Simulation summary

According to r2SCAN+rVV10, monoclinic O7P2Si has a cell volume (Z = 4) of 426.8 Å³. At the SevenNet-l3i5 (machine-learned potential) level, Ge3La4Sn [Cm] shows a unit cell volume of 456.4 Å³, a number of formula units Z of 2 and a volume per atom of 28.52 Å³. At the PBE level, C4SiTa3 [P-43m] shows a unit cell volume of 105.3 Å³ and a number of formula units Z of 1. According to PBE, Al4As3Bi [P-4m2] has a volume of the conventional unit cell of 205.5 Å³ and a number of atoms in the cell of 8. According to LDA, Al2GaP2As [Imm2] has a volume of the conventional unit cell (Z = 2) of 249.7 Å³. At the r2SCAN level, CuGaSn [R-3m] shows a volume of the conventional unit cell (hexagonal axes, Z = 6) of 341.4 Å³ and a volume per atom of 18.97 Å³. According to PBEsol, Se4SnZn3 [I-42m] has a unit cell volume of 409.4 Å³, a number of formula units Z of 2 and a volume per atom of 25.58 Å³. At the AM05 level, ordered HfGa0.5Al1.5 [R-3m] shows a volume of the conventional unit cell (hexagonal axes, 18 atoms) of 300.4 Å³ and a volume per atom of 16.69 Å³. At the PBE level, lanarkite-type O5Pb2Se shows a cell volume (Z = 4) of 563.2 Å³. According to PET-OMAD-S (machine-learned potential), Al4IrSi2Y [P4/mmm] has a cell volume of 139.7 Å³ and a number of formula units Z of 1. According to rev-vdW-DF2, AsF8Sb [P1] has a volume of the unit cell (Z = 1) of 163.1 Å³. At the PET-OMat-S (machine-learned potential) level, GaMgZn [P6_3/mmc] shows a unit-cell volume (6 atoms) of 108.4 Å³. At the HSE06+D3 level, Li2O6SnTe [Pnn2] shows a conventional cell volume of 210.6 Å³ and a number of atoms in the cell of 20. According to vdW-DF2, InSiTe3 [P-31m] has a cell volume V of 358.6 Å³, a number of atoms in the cell of 10 and a volume per atom of 35.86 Å³. At the PET-OMAD-S (machine-learned potential) level, MgAg2SiSe4 [Pmn21] shows a cell volume V of 390.9 Å³ and a number of formula units Z of 2. At the LDA level, SiGeO4 [I41md] shows a unit cell volume of 202.8 Å³ and a number of atoms in the cell of 24. According to LDA, Nb4W5 [P-3m1] has a unit cell volume (Z = 1) of 144.1 Å³. At the PET-OMat-S (machine-learned potential) level, Fe3Ni3Pt2 [P4mm] shows a volume of the unit cell of 100.1 Å³, a number of formula units Z of 1 and a volume per atom of 12.52 Å³. According to MACE-MPA-0 (machine-learned potential), C4NbTa2W [P-6m2] has a unit cell volume (Z = 1) of 89.74 Å³. According to r2SCAN, Np2ScIr3 [P63/mmc] has a volume of the conventional unit cell (Z = 2) of 229.3 Å³. At the r2SCAN level, F6LiNb [R-3] shows a unit-cell volume (hexagonal axes) of 319.9 Å³ and a number of atoms in the cell of 24. At the PBEsol level, Ti3Ni4 [R-3] shows a cell volume (hexagonal axes, 42 atoms) of 530.7 Å³. According to r2SCAN, Y2CuAu [P21/m] has a unit cell volume (8 atoms) of 182.0 Å³. According to PBE, CoMgO2 [Pmn2_1] (remark: not the ground state) has a volume of the conventional unit cell of 96.50 Å³ and a number of formula units Z of 2.